{"compound": "L10 NiFe", "space_group": "P4/mmm", "method": "DFT-PBEsol", "total spin moment [μB per formula unit]": 3.15}
{"compound": "Cs2Cu2HfSe4", "space_group": "C222", "method": "r2SCAN+rVV10", "magnetic moment per formula unit [μB]": 0.00}
{"compound": "BaRuBe12", "space_group": "Fm-3c", "method": "DFT-r2SCAN", "magnetic moment per formula unit [μB]": 0.00}
{"compound": "Ta4Ni3", "space_group": "P6/mmm", "method": "r2SCAN+rVV10", "remark": "the magnetic order is undecided", "total spin moment per formula unit [μB]": 0.00}
{"compound": "Ca3Sb5AsO18", "space_group": "P321", "method": "DFT-r2SCAN", "total spin moment [μB per formula unit]": 0.00}
{"compound": "Pb8Ti8O23", "space_group": "Pmm2", "method": "DFT-r2SCAN", "total moment μ_tot [μB per formula unit]": 0.00}
{"compound": "V5CAs3", "space_group": "P63/mcm", "method": "DFT-PBEsol", "total magnetic moment per formula unit [μB]": 0.00}
{"compound": "LiBiSe2", "space_group": "R-3m", "method": "r2SCAN+rVV10", "net magnetic moment [μB per formula unit]": 0.00}
{"compound": "Heusler-type trimanganese silicide", "method": "DFT-PBE", "total magnetic moment per formula unit [μB]": 1.01}
{"compound": "Ba3PbS4", "space_group": "Pm-3m", "method": "DFT-HSE06", "magnetic moment per formula unit [μB]": 0.00}
{"compound": "K2Hf3O6(O2)", "space_group": "C2/m", "method": "HSEsol", "magnetic moment per formula unit [μB]": 0.00}
{"compound": "Rb3AlF6", "space_group": "Fm-3m", "method": "DFT-PBE", "total magnetic moment [μB per formula unit]": 0.00}
{"compound": "Li4BaSr", "space_group": "F-43m", "method": "DFT-r2SCAN", "net magnetic moment [μB per formula unit]": 0.00}
{"compound": "Cs2HfF6", "space_group": "Fm-3m", "method": "DFT-HSE06", "total magnetic moment [μB/formula unit]": 0.00}
{"compound": "CaCuSeF", "space_group": "P4/nmm", "method": "DFT-r2SCAN", "total magnetic moment [μB per formula unit]": 0.00}
{"compound": "La4Bi2O", "space_group": "I4/mmm", "method": "r2SCAN+rVV10", "total spin moment [μB per formula unit]": 3.00}
{"compound": "Zr2S3", "space_group": "C2/m", "method": "DFT-r2SCAN", "total moment μ_tot [μB per formula unit]": 0.00}
{"compound": "RbNaVO3", "space_group": "Cmcm", "method": "PBE+U", "remark": "another spin order may be lower", "total spin moment per formula unit [μB]": 1.00}
{"compound": "TiGa3O6", "space_group": "R3", "method": "DFT-r2SCAN", "remark": "another spin order may be lower", "total magnetic moment per formula unit [μB]": 1.00}
{"compound": "RbCuMnN2", "space_group": "P-4m2", "method": "DFT-PBEsol", "remark": "another spin order may be lower", "net magnetic moment [μB/formula unit]": 2.97}
{"compound": "WPt2Co", "space_group": "Cmcm", "method": "DFT-PBEsol", "magnetic moment [μB/formula unit]": 0.42}
{"compound": "molybdenum trioxide", "space_group": "Ama2", "method": "r2SCAN+rVV10", "net magnetic moment [μB/formula unit]": 0.00}
{"compound": "MgZr4N6", "space_group": "C2", "method": "DFT-HSE06", "total magnetic moment [μB/formula unit]": 0.00}
{"compound": "La2O2Te", "space_group": "I4/mmm", "method": "DFT-r2SCAN", "total spin moment [μB/formula unit]": 0.00}
{"compound": "NbCr3C4", "space_group": "Pmmm", "method": "DFT-PBEsol", "remark": "another spin order may be lower", "net magnetic moment [μB per formula unit]": 4.24}
{"compound": "Zr3Cu4", "space_group": "I4/mmm", "method": "DFT-r2SCAN", "magnetic moment [μB/formula unit]": 0.37}
{"compound": "L12 Fe3Pt", "space_group": "Pm-3m", "method": "r2SCAN+rVV10", "total magnetic moment [μB/formula unit]": 9.35}
{"compound": "NbNi2B2", "space_group": "C2/m", "method": "DFT-r2SCAN", "total magnetic moment per formula unit [μB]": 0.00}
{"compound": "Sc4O5S", "space_group": "P-3m1", "method": "DFT-r2SCAN", "total magnetic moment [μB/formula unit]": 0.00}
{"compound": "LaCeNiSe4", "space_group": "P21/m", "method": "DFT-r2SCAN", "total magnetic moment [μB/formula unit]": 0.00}
{"compound": "Mn2CoIn", "space_group": "Imm2", "method": "DFT-r2SCAN", "total spin moment [μB/formula unit]": 0.00}
{"compound": "gadolinium dicarbide", "space_group": "I4/mmm", "method": "DFT-r2SCAN", "magnetic moment [μB/formula unit]": 0.00}